a-As0.23Sb0.34Se0.43 / r²SCAN+rVV10 (remark: a learned potential made the glass; this method failed its lab check; its conductivities tend to be low) / 100 K thermal conductivity by the Allen-Feldman (AF) method 0.150 W/(m K) / 150 K thermal conductivity by the Allen-Feldman (AF) method 0.158 W/(m K) / 200 K thermal conductivity by the Allen-Feldman (AF) method 0.162 W/(m K) / 250 K thermal conductivity by the Allen-Feldman (AF) method 0.164 W/(m K) / 400 K thermal conductivity by the Allen-Feldman (AF) method 0.166 W/(m K) / 500 K thermal conductivity by the Allen-Feldman (AF) method 0.166 W/(m K)